formula; space group; functional; result
LaPt2Al4; Pnma; r2SCAN; "elastic constant (C11) 192 GPa; elastic constant (C12) 77.8 GPa; elastic constant (C13) 82.8 GPa; elastic constant (C22) 211 GPa; elastic constant (C23) 82.7 GPa; elastic constant (C33) 156 GPa"
Rh2HfSn; I4/mmm; r2SCAN; "elastic constant (C11) 257 GPa; elastic constant (C12) 161 GPa; elastic constant (C13) 165 GPa; elastic constant (C33) 278 GPa; elastic constant (C44) 78.3 GPa; elastic constant (C66) 133 GPa"
HfMoN; P4/nmm; r2SCAN; "elastic constant (C11) 516 GPa; elastic constant (C12) 137 GPa; elastic constant (C13) 161 GPa; elastic constant (C33) 468 GPa; elastic constant (C44) 127 GPa; elastic constant (C66) 196 GPa"
W3P; I-42m; r2SCAN; "elastic constant (C11) 439 GPa; elastic constant (C12) 250 GPa; elastic constant (C13) 231 GPa; elastic constant (C33) 483 GPa; elastic constant (C44) 107 GPa; elastic constant (C66) 152 GPa"
Mg2FeRh4Sn; P4/mmm; r2SCAN; "elastic constant (C11) 297 GPa; elastic constant (C12) 92.0 GPa; elastic constant (C13) 118 GPa; elastic constant (C33) 277 GPa; elastic constant (C44) 104 GPa; elastic constant (C66) 77.0 GPa"
Sr2InRuO6; C2/m; r2SCAN; elastic constant (C46) -4.7 GPa
BaNi2N4; Cmmm; r2SCAN; "elastic constant (C11) 110 GPa; elastic constant (C12) 51.5 GPa; elastic constant (C13) 17.2 GPa; elastic constant (C22) 69.5 GPa; elastic constant (C23) 26.4 GPa; elastic constant (C33) 673 GPa"
NiIr2; Immm; r2SCAN; "elastic constant (C44) 194 GPa; elastic constant (C55) 126 GPa; elastic constant (C66) 220 GPa"
HfTaSnC; P-3m1; r2SCAN; "elastic constant (C11) 259 GPa; elastic constant (C12) 89.2 GPa; elastic constant (C13) 121 GPa; elastic constant (C33) 290 GPa; elastic constant (C44) 116 GPa; elastic constant (C14) -0.6 GPa"
Nb4CTe5; C2/m; r2SCAN; elastic constant (C46) -3.0 GPa
AgZn2InS4; I-42m; r2SCAN; "elastic constant (C11) 86.4 GPa; elastic constant (C12) 58.4 GPa; elastic constant (C13) 60.3 GPa; elastic constant (C33) 91.9 GPa; elastic constant (C44) 32.3 GPa; elastic constant (C66) 33.9 GPa"
La2Rh3Al5; Ibam; r2SCAN; "elastic constant (C11) 148 GPa; elastic constant (C12) 93.6 GPa; elastic constant (C13) 78.1 GPa; elastic constant (C22) 174 GPa; elastic constant (C23) 72.5 GPa; elastic constant (C33) 165 GPa"
BiSb7Te12; C2/m; r²SCAN+rVV10; "elastic constant (C11) 76.0 GPa; elastic constant (C12) 19.2 GPa; elastic constant (C13) 18.7 GPa; elastic constant (C22) 75.8 GPa; elastic constant (C23) 18.7 GPa; elastic constant (C33) 33.1 GPa"
MgHf2In3; Cmmm; r2SCAN; "elastic constant (C44) 62.9 GPa; elastic constant (C55) 74.7 GPa; elastic constant (C66) 52.2 GPa"
Ta4ZnGa; P4/mcc; r2SCAN; "elastic constant (C11) 332 GPa; elastic constant (C12) 149 GPa; elastic constant (C13) 122 GPa; elastic constant (C33) 371 GPa; elastic constant (C44) 155 GPa; elastic constant (C66) 127 GPa"
C4H11NO2; P2_1/c; r²SCAN+rVV10; "elastic constant (C44) 7.9 GPa; elastic constant (C55) 7.7 GPa; elastic constant (C66) 4.9 GPa; elastic constant (C15) -3.8 GPa; elastic constant (C25) -3.5 GPa; elastic constant (C35) -4.9 GPa"
Sc2Pd4GeSi; Amm2; r2SCAN; "elastic constant (C44) 77.9 GPa; elastic constant (C55) 51.4 GPa; elastic constant (C66) 78.3 GPa"
L12 MnNi3; Pm-3m; r2SCAN; "elastic constant (C11) 265 GPa; elastic constant (C12) 153 GPa; elastic constant (C44) 148 GPa"
C14H18BrNOS; P2_1; r²SCAN+rVV10; "elastic constant (C44) 4.3 GPa; elastic constant (C55) 5.1 GPa; elastic constant (C66) 4.7 GPa; elastic constant (C15) 3.6 GPa; elastic constant (C25) 0.3 GPa; elastic constant (C35) 1.0 GPa"
LaPd2PtSi; P4mm; r2SCAN; "elastic constant (C11) 178 GPa; elastic constant (C12) 84.9 GPa; elastic constant (C13) 123 GPa; elastic constant (C33) 190 GPa; elastic constant (C44) 53.8 GPa; elastic constant (C66) 37.2 GPa"
C4H2CsN3O4; P2_1/c; r²SCAN+rVV10; "elastic constant (C11) 28.6 GPa; elastic constant (C12) 15.0 GPa; elastic constant (C13) 23.0 GPa; elastic constant (C22) 67.5 GPa; elastic constant (C23) 16.3 GPa; elastic constant (C33) 22.5 GPa"
Ca2GaSi; P21/m; r2SCAN; "elastic constant (C11) 92.0 GPa; elastic constant (C12) 22.5 GPa; elastic constant (C13) 27.3 GPa; elastic constant (C22) 120 GPa; elastic constant (C23) 22.0 GPa; elastic constant (C33) 87.7 GPa"
Nb3S2; I4/mmm; r²SCAN+rVV10; "elastic constant (C11) 339 GPa; elastic constant (C12) 116 GPa; elastic constant (C13) 29.2 GPa; elastic constant (C33) 48.3 GPa; elastic constant (C44) 40.1 GPa; elastic constant (C66) 135 GPa"
Sr2PtCu3; Pmm2; r2SCAN; "elastic constant (C11) 74.4 GPa; elastic constant (C12) 37.8 GPa; elastic constant (C13) 38.1 GPa; elastic constant (C22) 111 GPa; elastic constant (C23) 57.7 GPa; elastic constant (C33) 111 GPa"